DFT results

| Formula | Symmetry | Case | Method | Remark | Result |
|---|---|---|---|---|---|
| V4Mn3Os | Pmmm | - | DFT (r2SCAN) | - | rigidity modulus 96 GPa; modulus of elasticity in tension 227 GPa |
| 1T-ZrTe2 | P-3m1 | - | r2SCAN+D4 | - | V/N 31.5 Å³/atom |
| Al5N3P2 | R-3m | - | DFT-LDA | doubtful: it includes the strain energy of another functional's geometry | ΔH_f -0.95 eV atom⁻¹ |
| ScMgCu4Sn2 | P4/mmm | - | DFT (r2SCAN) | - | spectral reflectance R(λ) at 450 nm 60 %; spectral reflectance R(λ) at 550 nm 65 %; spectral reflectance R(λ) at 633 nm 62 %; spectral reflectance R(λ) at 650 nm 62 % |
| Ni4Co3V9B18N18Cl32 | P3m1 | - | r2SCAN+rVV10 | - | V/N 16.6 Å³/atom |
| CdGa4P4Se | R3m | +3.6% shear strain between [1-100] and [11-20] | hybrid DFT (HSE06) | - | nearest-neighbor distance averaged over all atoms 2.386 Å; shortest Ga–X distance (X in the first shell) 2.364 Å; largest Ga–ligand distance in the first coordination shell 2.423 Å |
| ScZr3Ti2 | P-62m | - | DFT (r2SCAN) | - | V/N 21.8 Å³/atom |
| C2/m As2Te3(001) on R-3m RbSmO2(0001) | - | - | r2SCAN+rVV10 | - | work of separation per unit area 0.32 J/m^2; minimum atom–atom distance between film and substrate 3.44 Å; interfacial dipole energy 2.84 eV |
| B24C3O2 | Cm | - | r2SCAN+rVV10 | - | energy relative to the most stable decomposition products 14 meV/atom |
| Ca4Au3Sn | Pmm2 | - | DFT (r2SCAN) | - | Ca 3d projected DOS at the Fermi level (states/eV per Ca atom) 0.37; Au 5d projected DOS at the Fermi level (states/eV per Au atom) 0.033; Sn 5s projected DOS at the Fermi level (states/eV per Sn atom) 0.018; Sn 5p projected DOS at the Fermi level (states/eV per Sn atom) 0.64 |
| YAu4Bi | P6/mmm | - | DFT (r2SCAN) | - | interband imaginary permittivity ε″ at 3 eV 6.7; interband imaginary permittivity ε″ at 5 eV 7.7 |
| monoclinic Cr3S4 | - | - | DFT (PBEsol) | - | electrical resistivity at 300 K 190.0 μΩ-cm |